Simulation summary

Q: What does HSE06 hybrid DFT give for the point defect Ba_Ra in Ra₂LuSbO₆ [Fm3̄m] (12.5% Ba)?
A: The lattice parameter a is 8.433 Å, the ⟨d⟩ from the doped site to its 12 NNs is 2.967 Å and the ΔV/V (per-atom volumes) is -0.375 %.

Task: estimate the vdW-DF3-opt2 result for delta-Er2S3 [P21/m].
Answer: lattice parameter a 10.041 Å, b-axis lattice constant 3.944 Å, c lattice constant 17.386 Å and β 98.68 degrees

Q: What does r2SCAN meta-GGA give for the point defect Ni_Ru in Sc₄RuPd₃ [P4/mmm] (1 in 4)?
A: The lattice parameter a is 3.228 Å, the c lattice constant is 13.36 Å, the ⟨d⟩ from the doped site to its 8 NNs is 2.760 Å and the ΔV/V (per-atom volumes) is -0.168 %.

Task: estimate the r2SCAN meta-GGA result for Ti2WSi2 [P4/mbm].
Answer: lattice parameter a 6.511 Å, c lattice constant 3.459 Å, crystal density 7.604 g cm⁻³, mean nearest-neighbour (NN) spacing 2.466 Å and mean bond length at the Ti site for 6-fold coordination 2.593 Å

Q: What does DFT (PBEsol) give for Sc₃Co₂Ga [P4/mmm]?
A: The lattice parameter a is 3.134 Å and the c lattice constant is 9.647 Å.

Task: estimate the r2SCAN meta-GGA result for La₂IrO₅ [I4/m] (at 10 GPa).
Answer: lattice parameter a 8.977 Å, c lattice constant 5.509 Å, crystal density 8.229 g cm⁻³, mean nearest-neighbour (NN) spacing 2.076 Å, minimum first-shell distance around Ir 1.916 Å and d_max from Ir to its first coordination shell 1.916 Å

Task: estimate the r2SCAN meta-GGA result for Y₂AuZn [P4/mmm].
Answer: lattice parameter a 3.595 Å, c lattice constant 7.042 Å, crystal density 8.030 g cm⁻³ and mean nearest-neighbour (NN) spacing 3.090 Å

Task: estimate the r2SCAN meta-GGA result for NbCu2CoAl2 [Pmma] (-2% uniaxial strain along [010]).
Answer: lattice parameter a 4.246 Å, b-axis lattice constant 2.787 Å, c lattice constant 13.19 Å, crystal density 7.084 g cm⁻³, mean nearest-neighbour (NN) spacing 2.487 Å and minimum first-shell distance around Cu 2.453 Å